Calculated properties

compound, space group, case, functional, remark, result, observed
BaSrPd2Rh4In8, P2/m, -, r2SCAN, -, density of states within about 0.4 eV of the Fermi level 0.489 states/eV per atom, -
Sr4MgSb3O12, Im-3m, -, r2SCAN, -, nearest neighbours (Sb–O) 1.96 Å; nearest neighbours (Mg–O) 2.08 Å; nearest neighbours (Sr–O) 2.86 Å, -
Rb2Nb6VCl18, R-3, -, r2SCAN+U, -, magnetic moment 0.11 μB/atom, -
Pd4Ga3, R-3, -, r2SCAN, -, absorption of a small sphere in water (400 to 700 nm) 19 μm²/μm³; absorption of a small sphere in water (700 to 1350 nm) 4.2 μm²/μm³, -
Au7Zn3Ga, C2/m, -, r2SCAN, -, reflectance (450 nm) 73 %; reflectance (550 nm) 78 %; reflectance (633 nm) 79 %; reflectance (650 nm) 79 %, -
ThCr2Si2-type SrCo2P2, I4/mmm, -, r2SCAN, -, log moment slope with log volume 0.49; hydrostatic bulk modulus 89.7 GPa, -
rock-salt HfC, Fm-3m, -, "PET-MAD, Reuss's bound at 300 K, on a structure that the potential relaxed and DFT didn't", -, bulk modulus 212 GPa, bulk modulus = 241 GPa (298 K)
"amorphous Si-H-N (30 at.% H and 13 at.% N, balance Si, mass density 2.088 g cm⁻³)", -, -, r2SCAN with HSE06's shift, a learned potential made the glass; this method failed a lab check: refractive index, refractive index at 633 nm 3.116, -
CuGa2AsSe2, I-4m2, -, r2SCAN+rVV10, -, formation energy -0.51 eV/atom, -
NaAg2AlBr6, Fm-3m, -, HSE06, doubtful, hole mass (harmonic mean over directions) 1.190 m_e, -
wurtzite ZnO, P63mc, vacancy of Zn next to a vacancy of Zn, PBE0, -, binding energy (positive if they attract) (v_Zn(-2) + v_Zn(-1) → v_Zn–v_Zn(-3)) -0.04 eV, -
Y5SnTe4, I4/m, -, r2SCAN+rVV10, -, absorption of a small sphere in water (400 to 700 nm) 17 μm²/μm³; absorption of a small sphere in water (700 to 1350 nm) 18 μm²/μm³, -
K5AmO6, C2/m, -, r2SCAN shifted to the HSE06 gap, -, refractive index at long wavelengths 1.89; electronic permittivity 3.57; refractive index at 589 nm 2.10; birefringence at long wavelengths 0.029; birefringence at 589 nm 0.136; onset of direct absorption at 1 per μm 2.12 eV, -
RbBS3, P21/c, -, r2SCAN+rVV10, -, density 2.79 g/cm³; energy above competing phases -10 meV/atom; cohesive energy 4.13 eV/atom, -
SiTe2 (001), I-42d, "terminated by Si over 2 Te, from the bulk band edges", r2SCAN+rVV10, -, surface ionization energy 5.68 eV, -
CaMg30NbO32, P4/mmm, -, r2SCAN, -, energy above hull 69 meV/atom; cohesive energy 5.25 eV/atom; density 3.72 g/cm³, -